Simulation summary

When CdGa2S4 (P-42m) is calculated with LDA, the unit cell volume (7 atoms) is 150.3 Å³ and the volume per atom is 21.48 Å³. When CaZnGa2 (Cmcm) is calculated with SevenNet-0 (machine-learned potential), the volume of the unit cell is 317.1 Å³ and the number of atoms in the cell is 16.